Simulation summary

Task: estimate the Boltzmann equation in PET-MAD (on a structure that the potential relaxed and DFT didn't) result for beta-yttrium disilicate (temperature: 600).
Answer: Λ at κ_cum/κL = 0.5 (MLP-based phonon BTE, 600 K) 15.1 nm